{"compound": "perovskite lanthanum titanium oxynitride", "space_group": "Imma", "method": "r2SCAN", "m_h* along b [m_0]": 0.49, "effective mass of holes in the c direction [m_0]": 2.9, "a-axis hole effective mass [m_0]": 3.2}
{"compound": "monoclinic Hg2PuF8", "space_group": "C2", "method": "r2SCAN", "valence-band hole effective mass at an angle of 3° to a [m_0]": 3.2, "m_h* along b [m_0]": 13, "m* of holes at 3° from the normal to (001) [m_0]": 17}
{"compound": "FeInO2Cl2", "space_group": "Pmm2", "method": "r²SCAN+U+rVV10", "a-axis hole effective mass [m_0]": 1.9, "m_h* along b [m_0]": 6.3, "effective mass of holes in the c direction [m_0]": 9.0}
{"compound": "monoclinic C11H9ClO4", "space_group": "P2_1", "method": "r²SCAN+rVV10", "a-axis hole effective mass [m_0]": 2.5, "m_h* along b [m_0]": 31}